Calculated properties

AuRu(CN)₃ (C2/m) by r²SCAN → cell volume 483.8 Å³, number of atoms in the cell 32
Li2SiN2 (I4/mmm) by PBEsol → volume of the unit cell (Z = 2) 136.3 Å³